- Pd2Si in P-62m: PET-OMAD-S (machine-learned potential) volume of the conventional unit cell 124.8 Å³, number of atoms in the cell 9
- SnSiO4 in I-4m2: SevenNet-0 (machine-learned potential) volume of the conventional unit cell 139.1 Å³, number of formula units Z 2
- Ca₄S₃ in R-3m, #166: r²SCAN+rVV10 unit cell volume (hexagonal axes, Z = 3) 540.8 Å³
- Al₃As₃Si₃SeS₂ in P31m, #157: rVV10 cell volume V 283.9 Å³, number of formula units Z 1
- CsSiN in P4/nmm, #129: HSE06 unit cell volume (Z = 2) 210.2 Å³
- Ga₆InP₄Sb₃ in Cm, #8: PET-OMat-S (machine-learned potential) cell volume 705.3 Å³, number of atoms in the cell 28
- Cu₂CeGe₂ in I4/mmm, #139: GGA-PBE volume of the conventional unit cell (Z = 2) 177.1 Å³
- Al₂Ga₂La in I4/mmm, #139: SevenNet-0 (machine-learned potential) unit cell volume (Z = 2) 206.1 Å³
- PtSiGe in Imma: MACE-MPA-0 (machine-learned potential) unit cell volume 422.1 Å³, number of atoms in the cell 24
- Al₂GeS in I-42d, #122: HSE06 cell volume (Z = 4) 350.3 Å³
- dilead silicate (Pb₂SiO₄) in Pnma, #62: GGA-PBEsol volume of the conventional unit cell 419.9 Å³, number of atoms in the cell 28
- Rb2PoI6 in I4/m: GGA-PBEsol volume of the conventional unit cell 774.4 Å³, number of formula units Z 2
- hafnium(IV) oxide (HfO₂) in Pa-3, #205: r²SCAN cell volume V 137.4 Å³, number of atoms in the cell 12
- GaZnPt₂Sr in I-4m2, #119: optPBE-vdW conventional cell volume (10 atoms) 206.7 Å³
- MnTa₅ in Cmmm, #65: r²SCAN volume of the unit cell 202.0 Å³, number of atoms in the cell 12
- Ga₇BN₈ in Cm, #8: r²SCAN unit cell volume (32 atoms) 338.9 Å³